{"formula": "Pt3In2", "sg": "P63/mmc", "case": "3d core orbital of indium, reference: indium, in space group 139", "xc": "r2SCAN", "core-level binding energy referenced to the Fermi level [eV]": 443.73, "XPS chemical shift [eV]": -0.17, "initial-state component of the XPS chemical shift [eV]": -0.47, "screening contribution to ΔE_B [eV]": 0.30}
{"formula": "MnSn2", "sg": "I4/mcm", "case": "Sn 3d core level, reference: white tin, in space group 141", "xc": "r2SCAN", "core-level binding energy referenced to the Fermi level [eV]": 484.90, "XPS chemical shift [eV]": 0.00, "initial-state component of the XPS chemical shift [eV]": -0.12, "screening contribution to ΔE_B [eV]": 0.12}
{"formula": "NbP", "sg": "I41md", "case": "3d5/2 core orbital of niobium", "xc": "HSE06", "remark": "The crystal has few states at the Fermi level, so the lifted electron may raise that level in the supercell, and the energy with it. In r2SCAN such crystals' lines lay up to 0.8 eV above those with the electron taken out", "core-level binding energy referenced to the Fermi level [eV]": 202.15}
{"formula": "Ti2Rh", "sg": "I4/mmm", "case": "Rh 3d5/2 core level", "xc": "HSE06", "core-level binding energy referenced to the Fermi level [eV]": 305.85}